Calculated properties

- Co(CH4N2S)2(SCN)2 (space group P-1): r2SCAN+rVV10 formation energy relative to the convex hull 109 meV/atom, crystal binding energy relative to isolated atoms 4.31 eV atom⁻¹, mass density 2.01 g/cm³
- Rb2NaSbCl6 (space group P21/c): r2SCAN+rVV10 formation energy relative to the convex hull 9 meV/atom, crystal binding energy relative to isolated atoms 3.17 eV atom⁻¹, mass density 3.02 g/cm³, SOC-corrected formation energy -1.816 eV atom⁻¹
- Rb3AcTa2O8 (space group P-3m1): r2SCAN meta-GGA formation energy relative to the convex hull 36 meV/atom, crystal binding energy relative to isolated atoms 6.03 eV atom⁻¹, mass density 5.59 g/cm³, SOC-corrected formation energy -2.856 eV atom⁻¹
- Y2O2Te (space group Fddd): r2SCAN meta-GGA formation energy relative to the convex hull 71 meV/atom, crystal binding energy relative to isolated atoms 6.42 eV atom⁻¹, mass density 5.93 g/cm³, SOC-corrected formation energy -3.181 eV atom⁻¹
- K4Ta2O7 (space group C2/m): r2SCAN meta-GGA formation energy relative to the convex hull 90 meV/atom, crystal binding energy relative to isolated atoms 5.56 eV atom⁻¹, mass density 4.12 g/cm³, SOC-corrected formation energy -2.548 eV atom⁻¹
- Cs2LiPO4 (space group Cmc21): r2SCAN meta-GGA formation energy relative to the convex hull 0.0 meV/atom, crystal binding energy relative to isolated atoms 4.66 eV atom⁻¹, mass density 4.31 g/cm³
- YInSe3 (space group R3m): r2SCAN+rVV10 formation energy relative to the convex hull 29 meV/atom, crystal binding energy relative to isolated atoms 4.42 eV atom⁻¹, mass density 5.06 g/cm³
- LiTaO3 (space group P213): r2SCAN meta-GGA formation energy relative to the convex hull 48 meV/atom, crystal binding energy relative to isolated atoms 6.51 eV atom⁻¹, mass density 7.34 g/cm³, SOC-corrected formation energy -2.895 eV atom⁻¹ [measured: LiTaO3 (3m, R3c): density 7.45 g/cm³ (single crystal); LiTaO3 (hexagonal, R3c): formation enthalpy -1419.2 kJ/mol (298 K)]